DFT results

crystal, symmetry, system, method, remark, result
rhombohedral Ba2BiO6Sb, -, -, DFT (r2SCAN), -, number of 5p electrons per barium atom in filled states 5.9; DOS-weighted average of E − E_VBM over occupied Ba 5p states -11.68 eV; number of 6s electrons per bismuth atom in filled states 1.7; DOS-weighted average of E − E_VBM over occupied Bi 6s states -8.14 eV; number of 6p electrons per bismuth atom in filled states 1.3; DOS-weighted average of E − E_VBM over occupied Bi 6p states -4.70 eV
HfZr3Ge2N2, P3m1, on the lattice of HfZr3Sn2N2, DFT-PBEsol, -, ab-plane electron-phonon resistivity at 300 K 20.47 μΩ-cm; phonon-induced electrical resistivity in the c direction at 300 K 59.88 μΩ-cm; total EPC strength λ 0.642; electron mean free path at 300 K 4.889 nm
orthorhombic EuYAgTe3 (europium yttrium silver telluride), Cmcm, -, r2SCAN+rVV10, -, effective mass of electrons 0.74 mₑ
TaW4MoAs6, P3m1, -0.8% uniaxial strain along [0001], DFT-PBEsol, -, volume per atom 17.1 Å³ per atom
"crystalline MoZrN2 on an a-HfSiO4 substrate, with 2 O/nm² at the interface", -, -, r2SCAN with HSE06 band edges, a learned potential made the glass; doubtful, hole injection barrier 4.099 eV
cubic ScNiIrAl intermetallic, F-43m, -, DFT (r2SCAN), -, average Bader volume per Sc atom 9.2 Å3; average Bader volume per Ni atom 15.2 Å3; average Bader volume per Ir atom 26.5 Å3; average Bader volume per Al atom 6.7 Å3
calcite (calcium carbonate), -, at 300 K, DFT (r2SCAN), -, CV 2.15 MJ/(m³ K)
cubic VCrRuAl intermetallic, F-43m, -, DFT (r2SCAN), -, saturation magnetisation μ_0M_s 0.43 T; spin polarisation at the Fermi level -99 %